Simulation summary

| Crystal | Space group | Functional | Result |
|---|---|---|---|
| Ti2GeN | R-3m | MS-PBEl | unit cell volume (hexagonal axes, Z = 3) 156.7 Å³ |
| Hf5In | P4/mmm | DFT-r2SCAN | volume of the conventional unit cell 133.5 Å³; number of atoms in the cell 6 |
| NaBaSbSe3 | P21/c | r²SCAN+rVV10 | volume of the conventional unit cell 722.2 Å³; number of formula units Z 4 |
| LuRu3B2 | P6/mmm | PET-OMat-S (machine-learned potential) | volume of the conventional unit cell 78.07 Å³; number of atoms in the cell 6 |
| Mg2Sc2Au3Zn | P-4m2 | DFT-PBEsol | unit-cell volume (8 atoms) 142.4 Å³ |
| WCo4Al3 | I4/mmm | EAM (force field) | unit cell volume 216.2 Å³; number of formula units Z 2 |
| NiSiP2 | Ima2 | DFT-r2SCAN | cell volume 535.9 Å³; number of formula units Z 8 |
| SrNiAl9 | P63/mmc | DFT-r2SCAN | volume of the unit cell (Z = 2) 396.2 Å³; volume per atom 18.01 Å³ |
| pyrite-type magnesium dioxide | - | MACE-MPA-0 (machine-learned potential) | unit cell volume (12 atoms) 118.5 Å³; volume per atom 9.873 Å³ |
| Pa5SiSb3 | P63/mcm | r²SCAN+rVV10 | unit cell volume (Z = 2) 442.3 Å³; volume per atom 24.57 Å³ |
| Tl2ZrF6 | P42/mnm | DFT-r2SCAN | cell volume V 385.7 Å³; number of formula units Z 2 |
| Na2CdO2 | P-1 | DFT-r2SCAN | cell volume 281.4 Å³; number of atoms in the cell 20 |
| PbCd3Se3Te | Pmm2 | DFT-r2SCAN | cell volume (8 atoms) 264.0 Å³; volume per atom 33.01 Å³ |
| AgGaSe2 | P-4m2 | PBEsol+D3(BJ) | conventional cell volume (4 atoms) 94.16 Å³ |
| H4CdZnO4 | P2/m | MACE-MPA-0+D3(BJ) (machine-learned potential) | unit cell volume (10 atoms) 91.61 Å³ |
| Hg2SnS4 | I-42m | r²SCAN+rVV10 | cell volume V 362.2 Å³; number of atoms in the cell 14 |
| YCuSn | P63mc | DFT-r2SCAN | unit cell volume 129.0 Å³; number of atoms in the cell 6; volume per atom 21.50 Å³ |
| NaCdP | P63/mmc | PET-OMat-S (machine-learned potential) | cell volume V 143.5 Å³; number of atoms in the cell 6 |
| CaAs4 | P21/c | DFT-PBEsol | cell volume V (Z = 2) 266.5 Å³ |
| LiAg2ScBi2 | C2/m | DFT-PBEsol | conventional cell volume (Z = 2) 259.0 Å³ |
| BaCa3Au6Cu2 | R3m | DFT-r2SCAN | volume of the unit cell (hexagonal axes) 759.8 Å³; number of formula units Z 3 |
| ScBi2SbTe6 | Cm | PET-MAD-S 1.6+D3(BJ) (machine-learned potential) | volume of the unit cell 660.8 Å³; number of formula units Z 2; volume per atom 33.04 Å³ |
| Co3Ge | Pm-3m | OFR2 | unit-cell volume (Z = 1) 43.55 Å³ |
| AlZr3N2 | P63/mmc | DFT-r2SCAN | cell volume (Z = 2) 178.7 Å³; volume per atom 14.89 Å³ |